Computed values

orthorhombic GaAlB<sub>2</sub>P<sub>4</sub> (#38) (-2% (001) biaxial strain) was studied in PET-MAD-S 1.6 (machine-learned potential), where its lowest optical phonon at the zone centre (negative if imaginary) equals 117.6 cm⁻¹.

Within SevenNet-0 (machine-learned potential), Ba2Ag5YSe5S (Cm) is found to have a lowest optical phonon at the zone centre (negative if imaginary) of 25.89 cm⁻¹.

Within DFT-LDA, Sc2TiB6 (P6/mmm) is found to have a lowest optical phonon at the zone centre (negative if imaginary) of 306.7 cm⁻¹.

orthorhombic B<sub>2</sub>PAs (#26) (+2.4% (001) biaxial strain, out-of-plane dimension fixed) was studied in PET-OMat-S (machine-learned potential), where its lowest optical phonon at the zone centre (negative if imaginary) equals 140.0 cm⁻¹.

Within r2SCAN meta-GGA, orthorhombic AgCu<sub>2</sub>PS<sub>4</sub> (#31) (+0.8% axial strain in the [010] direction) is found to have a lowest optical phonon at the zone centre (negative if imaginary) of 39.57 cm⁻¹, a mean electronic relative permittivity of 7.824 and a long-wavelength refractive index (mean over directions) of 2.797.

rhombohedral MgZn<sub>4</sub>S<sub>4</sub>Te (#160) was studied in r2SCAN meta-GGA, where its lowest optical phonon at the zone centre (negative if imaginary) equals 39.11 cm⁻¹.

Within HSE06+D3, ZrSnSSe3 (P3m1) (at 2 GPa) is found to have a lowest optical phonon at the zone centre (negative if imaginary) of 27.23 cm⁻¹.

rhombohedral Sc<sub>3</sub>Pb<sub>2</sub> (#166) was studied in DFT (PBEsol), where its lowest optical phonon at the zone centre (negative if imaginary) equals 26.23 cm⁻¹.